Simulation summary

r2SCAN predicts that MgZnO2 in I41/amd has a total spin moment of 0.00 μB/formula unit. r2SCAN+rVV10 predicts that CoAlCrBSe6 in #1 (remark: the magnetic order is undecided) has a total spin moment of 1.69 μB/formula unit. PBE predicts that Nb2B2C in #166 has a total spin moment of 0.00 μB/formula unit. LDA gives NaAu3VTe4 in #215 (remark: another spin order may be lower) a total spin moment of 1.00 μB/formula unit. HSE06 gives Rb2RuI6 in #225 (remark: another spin order may be lower) a total spin moment of 2.00 μB/formula unit. r2SCAN gives CaB2C2 in #140 a total spin moment of 0.00 μB/formula unit. r2SCAN+U+rVV10 predicts that MnMoBr5 in #12 has a total spin moment of 0.00 μB/formula unit. r2SCAN+rVV10 gives Ag2MnSnSe4 in Pmn21 a total spin moment of 0.00 μB/formula unit.